{"compound": "Zr2AuAl3", "space_group": "R-3m", "method": "r2SCAN", "magnetic moment at the Zr site [μB]": 0.26}
{"compound": "CaEu2AsCl3", "space_group": "P4/mmm", "method": "r2SCAN+rVV10", "magnetic moment at the Eu site [μB]": 6.82, "magnetic moment at the As site [μB]": -0.08}